Computed values

crystal & symmetry & functional & result \\
\hline
Ba$_{4}$Sb$_{6}$O$_{19}$ & I23 & DFT (r2SCAN) & modulus of rigidity 58.2 GPa; E-modulus 147 GPa; Poisson's ratio ν 0.26; density 6.02 g/cm3; bulk modulus B 103 GPa; universal anisotropy 0.26 \\
scandium oxybromide & R$\bar{3}$m & r²SCAN+rVV10 & modulus of rigidity 24 GPa; E-modulus 62 GPa \\
C15H11ClO2 & P-1 & r²SCAN+rVV10 & modulus of rigidity 7.0 GPa; E-modulus 18.3 GPa; Poisson's ratio ν 0.30; density 1.56 g/cm3; bulk modulus B 13.1 GPa; universal anisotropy 2.5 \\
BaCu$_{2}$V$_{2}$O$_{8}$ & I$\bar{4}$2d & r²SCAN+U & modulus of rigidity 39 GPa; E-modulus 98 GPa \\